compound; symmetry; method; result
TiMoSi; P-62m; r²SCAN; "unit cell volume (9 atoms) 135.0 Å³; volume per atom 15.00 Å³"
Sc3GaAl2N6; P3m1; r2SCAN+SOC; volume of the conventional unit cell (12 atoms) 150.4 Å³